DFT results

Within r2SCAN, MoNi5Cu2 (I4/mmm) is found to have a bulk elastic modulus of 216 GPa.

Y2CoAlO6 (P21/c) was studied in r2SCAN+U, where its Vzz at the Al nucleus equals -0.41 ×10²¹ V/m², its η of the EFG at Al equals 0.65, its magnitude of CQ(Al) equals 1.45 MHz and its highest Al NQR frequency equals 0.407 MHz.

Pu(OH)2Cl (P21/m) was studied in r2SCAN+U, where its average atomic basin volume of plutonium from Bader analysis equals 17.9 Å3, its average atomic basin volume of oxygen from Bader analysis equals 13.0 Å3, its average atomic basin volume of hydrogen from Bader analysis equals 2.5 Å3 and its average atomic basin volume of chlorine from Bader analysis equals 27.3 Å3.

RuRh6Pt (P4/mmm) was studied in r2SCAN, where its hyperbolic spectral bandwidth Δ(ħω) equals 0.00 eV and its absorptive part ε2 of the interband dielectric function averaged from 800 to 2500 nm equals 89.

Al2Ti2O7 (C2/c) (at 3 GPa) was studied in PET-MAD-S 1.6 (machine-learned potential), where its volume per atom equals 11.5 Å³/atom.

In experiments on B2S3 (P21/c), the formation enthalpy is -252.3 kJ/mol (monoclinic, 298 K). Within PET-MAD (a learned potential that was trained on r2SCAN), at its own relaxed structure and not DFT's, monoclinic B2S3 is found to have an E_f of -0.50 eV atom⁻¹.

Ta3Al2N (P4132) was studied in r2SCAN, where its second-order elastic constant C11 equals 382 GPa, its second-order elastic constant C12 equals 149 GPa and its second-order elastic constant C44 equals 144 GPa.

Within r2SCAN, SrCrO4 (P21/c) is found to have a phonon contribution to the Helmholtz free energy (T = 50 K) of 71 meV atom⁻¹, a phonon contribution to the Helmholtz free energy (T = 100 K) of 69 meV atom⁻¹, a phonon contribution to the Helmholtz free energy (T = 200 K) of 57 meV atom⁻¹, a phonon contribution to the Helmholtz free energy (T = 298 K) of 37 meV atom⁻¹, a phonon contribution to the Helmholtz free energy (T = 600 K) of -58 meV atom⁻¹ and a phonon contribution to the Helmholtz free energy (T = 1000 K) of -239 meV atom⁻¹.

Within HSE06, a (010) slab of Ga5P4Sb (Cm) (7.9 Å film) is found to have an E_vac − E_VBM of 5.58 eV.

Within r2SCAN+rVV10 with HSE06 band edges, Te-site F (F_Te) in Cu2CdGeTe2Se2 (Fmm2) (in the growth that favours it most) is found to have a formation energy ΔEf with the Fermi level at the center of the bandgap of 1.43 eV.

BiMn4Se8 (R-3m) was studied in r2SCAN with spin–orbit coupling, where its spin-only saturation magnetization μ₀M_s equals 0.56 T.

BaV6O11 (P63/mmc) was studied in PBE+D3 (remark: in its own antiferromagnetic order), where its magnetic moment per atom equals 0.00 μ_B/atom.